{"formula": "SnS2", "sg": "R-3m", "case": "Sn on S's site, site 6c at 0 0 0.36, in the growth that favours it most", "xc": "r2SCAN+rVV10 with HSE06 band edges", "remark": "further charges may be stable", "formation energy (charge +4, Fermi level at VBM) [eV]": -5.30, "formation energy (charge +3, Fermi level at VBM) [eV]": -3.08, "formation energy (charge +2, Fermi level at VBM) [eV]": -1.35, "formation energy (charge +1, Fermi level at VBM) [eV]": 0.53, "formation energy (charge 0, Fermi level at VBM) [eV]": 2.27, "formation energy (charge -2, Fermi level at VBM) [eV]": 6.62}